Compound & Theory & Remark & Result \\
\hline
Fm-3m Co2MnSi(110) on R-3m PdCoO2(01-12) & r2SCAN+rVV10 & - & work of separation 2.66 J/m²; shortest distance across 1.80 Å; contact potential -0.318 eV \\
Fm-3m BaS(100) on Ia-3 La2O3(110) & r2SCAN+rVV10 & - & work of separation 0.624 J/m²; shortest distance across 2.62 Å; interface dipole 0.783 eV \\
zirconium silicate (101) covered by Pt3Sn(111) & r2SCAN+rVV10 & this method failed a lab check: a work of adhesion's change between two substrates & work of separation 1.30 J/m²; work of adhesion (at most twice the metal's surface energy) 1.30 J/m²; contact angle 104 degrees \\
P63/mmc Hf3Al3C5(0001) on top of P42/mnm iridium oxide (101) & r2SCAN+rVV10 & - & work of separation 4.32 J/m²; shortest distance across 1.75 Å; contact potential -1.55 eV \\